Computed values

Compound  Symmetry  Case  Theory  E_vac − E_F [eV]
Bi2NiGaO6(0001)  R3  top layer Bi, then 3 O  DFT (r2SCAN)  3.89
CeReB4(1 0 0)  Pbam  top layer B (out of CeReB), then B, CeRe (out of CeReB), B, B, B, B, CeReB, B, B, CeReB and B  DFT (r2SCAN)  3.82
La2AuSn2(0 0 1)  C2/m  top layer Sn, then Au  DFT (r2SCAN)  3.82
Sc2Mg2Ag  I4/mmm  (101) surface, ending in half a plane of Ag over Mg  DFT (r2SCAN)  3.62
TaW(0 0 1)  Cmmm  top layer Ta, then W  DFT (r2SCAN)  4.80
CaLaSe2(0 0 1)  I41/amd  film thickness 14.8 Å  DFT (PBEsol)  2.44
FeCo3Ga4(1 1 0)  P4/mmm  top layer FeCo3Ga4, then FeCo3Ga4  DFT (r2SCAN)  4.78
Sr4Zn(1 1 0)  I4/mmm  -  DFT (r2SCAN)  2.63
TiMo2Si  P42/mmc  (112) surface  DFT (r2SCAN)  3.94
CaScBi(0 0 1)  I4/mmm  -  DFT (r2SCAN)  2.03
RhCu5  P4/mmm  (110) surface, 7.3 Å film  vdW-DF3-opt1  5.03
CaNiPN  -  (100) thin film, slab thickness of about 7 Å, surface indexed in the ordered cell  DFT (PBEsol)  3.31